{"formula": "EuAg3Au2", "sg": "Cmmm", "xc": "DFT-PBEsol", "remark": "another spin order may be lower", "magnetic moment per formula unit [μB]": 7.06}
{"formula": "Ti3ReSe8", "sg": "P-3m1", "xc": "rev-vdW-DF2", "remark": "another spin order may be lower", "magnetic moment per formula unit [μB]": 0.73}
{"formula": "Ba4Bi2S", "sg": "Pbam", "xc": "r²SCAN+rVV10", "magnetic moment per formula unit [μB]": 0.00}
{"formula": "LiSrAs", "sg": "Pnma", "xc": "DFT-PBE", "magnetic moment per formula unit [μB]": 0.00}
{"formula": "LuFeCuGe2", "sg": "I-4m2", "xc": "DFT-PBEsol", "magnetic moment per formula unit [μB]": 0.00}
{"formula": "Mg2Zn3Sb4O15", "sg": "P3c1", "xc": "DFT-r2SCAN", "magnetic moment per formula unit [μB]": 0.00}
{"formula": "Ag5Ga6O12", "sg": "Pmmn", "xc": "DFT-r2SCAN", "magnetic moment per formula unit [μB]": 0.00}
{"formula": "LiPbOCl", "sg": "C2/m", "xc": "DFT-HSE06", "magnetic moment per formula unit [μB]": 0.00}
{"formula": "K2Si3O7", "sg": "Cmc2_1", "xc": "DFT-r2SCAN", "magnetic moment per formula unit [μB]": 0.00}
{"formula": "HfZr2S3", "sg": "P4/nmm", "xc": "r²SCAN+rVV10", "magnetic moment per formula unit [μB]": 0.00}
{"formula": "TlBiTe2", "sg": "P63/mmc", "xc": "r²SCAN+rVV10", "magnetic moment per formula unit [μB]": 0.00}
{"formula": "Ni4Co2AuIn3", "sg": "Pm", "xc": "DFT-PBEsol", "remark": "another spin order may be lower", "magnetic moment per formula unit [μB]": 4.03}
{"formula": "Mn15TcN16", "sg": "Im-3m", "xc": "DFT-r2SCAN", "magnetic moment per formula unit [μB]": 2.04}
{"formula": "LuGaC", "sg": "Cmcm", "xc": "r²SCAN+rVV10", "magnetic moment per formula unit [μB]": 0.00}
{"formula": "LuTaO4", "sg": "P4/nbm", "xc": "DFT-PBE", "magnetic moment per formula unit [μB]": 0.00}
{"formula": "Y3N2", "sg": "C2/m", "xc": "r²SCAN+rVV10", "magnetic moment per formula unit [μB]": 0.00}
{"formula": "RhMnSe4", "sg": "C2/m", "xc": "rev-vdW-DF2", "remark": "another spin order may be lower", "magnetic moment per formula unit [μB]": 2.66}
{"formula": "Cs2SnO3", "sg": "Cmcm", "xc": "DFT-r2SCAN", "magnetic moment per formula unit [μB]": 0.00}
{"formula": "RuCo5", "sg": "Cmmm", "xc": "HISS", "remark": "doubtful: the cell isn't fully relaxed; another spin order may be lower", "magnetic moment per formula unit [μB]": 11.98}
{"formula": "Ti2ReSe2Te4", "sg": "P3m1", "xc": "DFT-PBEsol", "magnetic moment per formula unit [μB]": 0.21}
{"formula": "TiCr3Te8", "sg": "R-3m", "xc": "DFT (LDA)", "magnetic moment per formula unit [μB]": 7.16}
{"formula": "KTcO(PO4)", "sg": "Pnma", "xc": "DFT-r2SCAN", "magnetic moment per formula unit [μB]": 0.00}
{"formula": "BaEr2NiO5", "sg": "Immm", "xc": "DFT-HSE06", "remark": "other calculations of this phase find no net moment", "magnetic moment per formula unit [μB]": 8.00}
{"formula": "Tl2Ca3Br8", "sg": "C2/m", "xc": "r²SCAN+rVV10", "magnetic moment per formula unit [μB]": 0.00}